{"formula": "Ba₃Fe₂TiO₉", "sg": "P-3m1", "xc": "HSE06", "computed band gap in one spin channel [eV]": 2.25}
{"formula": "C₁₆H₁₂FNO₂S", "sg": "P-1", "xc": "r2SCAN+rVV10", "mean Bader charge on carbon atoms [e]": 0.03, "mean Bader charge on hydrogen atoms [e]": 0.08, "mean Bader charge on oxygen atoms [e]": -1.35, "mean Bader charge on nitrogen atoms [e]": -1.27, "mean Bader charge on sulfur atoms [e]": 3.29, "mean Bader charge on fluorine atoms [e]": -0.73}
{"formula": "Cs₂Cr(NO₃)₅", "sg": "P3₂21", "xc": "HSE06", "max. abs. magnetic moment per Cr atom (within atomic spheres) [μ_B]": 2.47}
{"formula": "La₅Au₄Zn", "sg": "P4/mmm", "xc": "r²SCAN", "shear modulus of elasticity [GPa]": 21.5, "Young's modulus (Y) [GPa]": 58.1, "Poisson's ratio": 0.35, "density ρ [g cm⁻³]": 9.61, "bulk modulus under hydrostatic loading [GPa]": 65.6, "universal anisotropy": 0.02}
{"formula": "Ca₃SbAs", "sg": "Cmce", "xc": "r2SCAN+rVV10", "convex hull distance ΔE_hull [meV/atom]": 94, "cohesive energy [eV per atom]": 3.71, "density ρ [g cm⁻³]": 3.56, "formation energy E_f calculated with spin–orbit coupling (SOC) [eV per atom]": -1.209}
{"formula": "KCdAs", "sg": "P4/nmm", "xc": "GW (G0W0 from r2SCAN)", "computed smallest direct gap [eV]": 1.02, "quasiparticle weight at the valence band maximum": 0.74, "Z_CBM": 0.76, "computed electronic band gap Eg with SOC included [eV]": 0.94, "computed lowest direct bandgap including spin-orbit interaction [eV]": 0.94}
{"formula": "Na₂Nb₂O₅Cl₂", "sg": "I4/mmm", "xc": "r²SCAN", "electron DOS mass mde [m0]": 1.2, "effective density of states in the conduction band at room temperature [cm⁻³]": 3.5e+19, "ΔE to next CB [eV]": 0.03, "hole effective mass mp* [m0]": 1.7, "valence-band density-of-states effective mass [m0]": 3.9, "valence-band effective DOS at room temperature [cm⁻³]": 2e+20}
{"formula": "SrPb₂O₂Se", "sg": "P2₁/m", "case": "at 300 K", "xc": "r²SCAN", "κph ∥ a [W/mK]": 0.81, "κph ∥ b [W/mK]": 2.1, "κph ∥ c [W/mK]": 0.90}